r2SCAN+rVV10 predicts that AgP$_{15}$ in P$\bar{1}$ has a layer thickness between outermost atomic planes of 9.28 angstrom, a basal spacing of the crystal of 10.75 angstrom and a shortest distance between atoms in adjacent layers of 3.28 angstrom. r2SCAN+rVV10 predicts that Ba(SH)$_2$ in P$\bar{3}$m1 has a layer thickness between outermost atomic planes of 5.46 angstrom, a lattice strain on going from bulk to free-standing monolayer of 0.3 %, a basal spacing of the crystal of 5.80 angstrom and a shortest distance between atoms in adjacent layers of 2.87 angstrom. r2SCAN+rVV10 gives CuI in P3m1 a layer thickness between outermost atomic planes of 3.81 angstrom, a lattice strain on going from bulk to free-standing monolayer of 0.0 %, a basal spacing of the crystal of 7.20 angstrom and a shortest distance between atoms in adjacent layers of 4.13 angstrom.